Computed values

Mg4Cd4S2AsTe5 (P1), short dopant–dopant distance | r2SCAN meta-GGA | calculated width of the largest electronic gap close to EF: 1.334 eV | calculated HOMO-LUMO gap: 1.334 eV
Ta4W3Pd (Pmmm) | r2SCAN meta-GGA | bulk resistivity times mean free path along the axis where the product is largest: 13.7 ×10⁻¹⁶ Ω m²